TlBaScBr6 in P21
functional: r²SCAN+rVV10
cell volume: 580.3 Å³
number of atoms in the cell: 18

SrZnGe2 in Cmcm, #63
functional: r2SCAN meta-GGA
cell volume: 353.9 Å³
number of atoms in the cell: 16